Crystal	Space group	System	Method	Result
Ce1 In1 Ra3 S6	R3̄c, no. 167	-	r²SCAN+rVV10	first-neighbor distance r(In–S) 2.66 Å; first-neighbor distance r(Ce–S) 2.86 Å; first-neighbor distance r(Ra–S) 3.25 Å
Ag1 Ba6 I3 Te2	C2/m, no. 12	-	r²SCAN+rVV10	N(E_F) with SOC 0.32 per eV per atom
Bi1 Cu1 O2	C2/m, no. 12	-	LDA	cell volume per atom 16.7 Å³/atom
Cu3 La1 Zn2	P6/mmm, no. 191	-	r2SCAN	La 5d partial density of states at the Fermi level per eV per La atom 1.36; La 4f partial density of states at the Fermi level per eV per La atom 0.10; Cu 3d partial density of states at the Fermi level per eV per Cu atom 0.11; Zn 3d partial density of states at the Fermi level per eV per Zn atom 0.015
F6 Fr1 Na1 Pb1	P312, no. 149	-	r2SCAN	first-neighbor distance r(Pb–F) 2.08 Å; first-neighbor distance r(Na–F) 2.31 Å; first-neighbor distance r(Fr–F) 3.08 Å
Bi3In3S8	R-3m	electrons	HSE06 with spin–orbit coupling	thermopower at 900 K for a doping level of 1e+18 cm⁻³ -9 uV/K; thermopower at 900 K for a doping level of 1e+19 cm⁻³ -9 uV/K; thermopower at 900 K for a doping level of 1e+20 cm⁻³ -8 uV/K; thermopower at 900 K for a doping level of 1e+21 cm⁻³ -4 uV/K
Ag1 Al11 Mg17	Cm, no. 8	-	r2SCAN	electric field gradient V_zz at Ag 1.57 ×10²¹ V/m²; electric field gradient asymmetry η at the silver nucleus 0.54
Cr3IrB3	Cmcm	193Ir Mössbauer spectrum	r2SCAN	Ir isomer shift δ (vs. Ir metal) 0.51 mm/s
R-3m MgAl2Se4(0001) on P63/mmc YSF(0001)	-	-	r²SCAN+rVV10 with HSE06 band edges	ΔE_v (MgAl₂Se₄ relative to YSF) 1.35 eV; ΔE_c (MgAl₂Se₄ relative to YSF) -0.22 eV
P2 Se6 Si1	R3, no. 146	-	r2SCAN	ordinary index of refraction n_o (E ⊥ c) 3.130; refractive index for light polarized along the c axis 2.320
hexagonal CdS(101̄0)/trigonal CaMg₂N₂(0001) interface, lattice match 2	-	-	r²SCAN+rVV10 with HSE06 band edges	ΔE_v (CdS relative to CaMg₂N₂) -0.921 eV; ΔE_c (CdS relative to CaMg₂N₂) -2.04 eV
(130)-oriented Cd2 Ir1 Y1 surface	Cmcm, no. 63	-	r2SCAN	E_surf 1.06 J/m^2